Simulation summary

* GaBa4O in P21/m, #11: r²SCAN d ln μ/d ln V of the magnetic moment μ -0.18, bulk modulus B 14.1 GPa
* AuPdBa6 in P-31c, #163: r²SCAN d ln μ/d ln V of the magnetic moment μ -0.16, bulk modulus B 13.1 GPa
* DyZn in Pm-3m: r²SCAN (remark: 4f moments left out) d ln μ/d ln V of the magnetic moment μ -20.2, bulk modulus B 65.0 GPa
* CoMn2Si in I4/mmm, #139: r²SCAN d ln μ/d ln V of the magnetic moment μ 1.49, bulk modulus B 162 GPa